compound & symmetry & method & result \\
\hline
BiBaK & P$\bar{6}$2m & r²SCAN+rVV10 & density 5.08 g/cm³; energy above the convex hull of competing phases 59 meV per atom; E$_{coh}$ 2.78 eV per atom \\
Fe$_{4}$CuNaO$_{8}$ & R3m & r2SCAN & density 4.77 g/cm³; energy above the convex hull of competing phases 104 meV per atom; E$_{coh}$ 4.74 eV per atom \\
BeYBr & P$\bar{3}$m1 & r²SCAN+rVV10 & density 4.26 g/cm³; energy above the convex hull of competing phases 22 meV per atom; E$_{coh}$ 4.27 eV per atom; D(E$_{F}$) 0.57 per eV per atom \\
Pt$_{4}$SiH$_{2}$ & P4/mmm & r2SCAN & density 15.63 g/cm³; E$_{coh}$ 4.90 eV per atom; D(E$_{F}$) 0.25 per eV per atom \\